Q: What does rev-vdW-DF2 give for HgGaCl4 in P-1?
A: The unit-cell volume is 328.3 Å³ and the number of atoms in the cell is 12.

Task: estimate the r²SCAN result for ZrPt6Cu in P4/mmm.
Answer: unit-cell volume (Z = 1) 123.0 Å³

Task: estimate the rev-vdW-DF2 result for Mg2Pt9Au in P4/mmm.
Answer: unit-cell volume (12 atoms) 185.7 Å³

Task: estimate the GFN1-xTB (tight binding) result for HfTi3O8 in C222.
Answer: unit-cell volume 257.8 Å³ and number of formula units Z 2

Task: estimate the r²SCAN result for Ga2Ge7 in P63/mmc.
Answer: unit-cell volume 405.4 Å³, number of formula units Z 2 and volume per atom 22.52 Å³

Q: What does r²SCAN give for Mn2Pd4InPb in R-3m?
A: The unit-cell volume (hexagonal axes) is 401.7 Å³ and the number of atoms in the cell is 24.

Q: What does r²SCAN give for SnGe in Pmma?
A: The unit-cell volume is 115.5 Å³ and the number of formula units Z is 2.

Q: What does MS-B86bl give for hexagonal NbB2?
A: The unit-cell volume is 27.70 Å³, the number of formula units Z is 1 and the volume per atom is 9.233 Å³.

Task: estimate the HSE06+D3 result for hexagonal GaS.
Answer: unit-cell volume (8 atoms) 175.8 Å³

Q: What does SevenNet-0 (machine-learned potential) give for α-Sc?
A: The unit-cell volume is 49.28 Å³ and the number of atoms in the cell is 2.

Task: estimate the PET-MAD-S 1.6 (machine-learned potential) result for BiTaO4 in I41/a.
Answer: unit-cell volume 317.4 Å³ and number of atoms in the cell 24

Task: estimate the HSE12s result for Sc4GaSeS2 in P2/m.
Answer: unit-cell volume 152.7 Å³, number of formula units Z 1 and volume per atom 19.08 Å³

Q: What does r²SCAN give for Ti4Au4Al3In in Imm2?
A: The unit-cell volume is 402.7 Å³, the number of formula units Z is 2 and the volume per atom is 16.78 Å³.

Q: What does r²SCAN give for Ca2MgGa3Al4 in P-4m2?
A: The unit-cell volume is 206.2 Å³ and the number of atoms in the cell is 10.

Q: What does revPBE+D3 give for Ba(IO3)2·H2O in C2/c?
A: The unit-cell volume is 730.6 Å³, the number of atoms in the cell is 48 and the volume per atom is 15.22 Å³.

Q: What does r²SCAN+rVV10 give for CsGaS2-mC16?
A: The unit-cell volume is 482.6 Å³, the number of atoms in the cell is 16 and the volume per atom is 30.16 Å³.

Q: What does r²SCAN give for ordered Ta0.5Nb0.5C in R3m?
A: The unit-cell volume (hexagonal axes) is 136.7 Å³, the number of atoms in the cell is 12 and the volume per atom is 11.39 Å³.

Task: estimate the GFN1-xTB (tight binding) result for Pd7Cu in Fmmm.
Answer: unit-cell volume 495.9 Å³ and number of atoms in the cell 32

Q: What does r²SCAN+rVV10 give for Be5Sb2Te4 in I41/amd?
A: The unit-cell volume (44 atoms) is 1028 Å³.

Q: What does SG4 give for Cd2Si2PSb3 in C2?
A: The unit-cell volume is 434.0 Å³ and the number of formula units Z is 2.

Task: estimate the r²SCAN+rVV10 result for Pd3InAs3 in P63/mmc.
Answer: unit-cell volume 263.5 Å³ and number of atoms in the cell 14

Q: What does GGA-PBE give for Ti2VC3 in I4/mmm?
A: The unit-cell volume (12 atoms) is 117.0 Å³.

Task: estimate the r²SCAN+D3(BJ) result for ZrTiS6 in P-1.
Answer: unit-cell volume 314.1 Å³ and number of atoms in the cell 16

Q: What does r²SCAN give for Sc5As4Te in Immm?
A: The unit-cell volume (20 atoms) is 429.4 Å³.

Task: estimate the DFT-LDA result for MgSnO2 in P4mm.
Answer: unit-cell volume (12 atoms) 182.5 Å³

Task: estimate the r²SCAN result for KTaO3 in Pm-3m.
Answer: unit-cell volume (Z = 1) 63.53 Å³

Task: estimate the r²SCAN result for In2Ga4O9 in C2/m.
Answer: unit-cell volume 702.0 Å³ and number of formula units Z 4

Task: estimate the r²SCAN+rVV10 result for LiSn2P2 in R-3m.
Answer: unit-cell volume (hexagonal axes, Z = 3) 325.7 Å³

Q: What does r²SCAN+rVV10 give for CaF2-type PtAl2?
A: The unit-cell volume is 204.5 Å³ and the number of atoms in the cell is 12.

Task: estimate the GGA-PBE result for HfTa2N3 in P-3m1.
Answer: unit-cell volume (Z = 1) 66.30 Å³

Q: What does r²SCAN give for W in P63/mmc?
A: The unit-cell volume is 32.60 Å³ and the number of atoms in the cell is 2.

Q: What does GGA-PBEsol give for MnRh2Ti in Fm-3m?
A: The unit-cell volume is 222.8 Å³ and the number of atoms in the cell is 16.